| crystal | space group | theory | r2SCAN high-frequency relative permittivity |
|---|---|---|---|
| kesterite Cu₂BeSnSe₄ | - | DFT (r2SCAN) | 11.04 |
| Tl2AgAl3Si3O12 | Cc | DFT (r2SCAN) | 2.61 |
| Ag₂CuAsO₄ | P1 | DFT (r2SCAN) | 5.91 |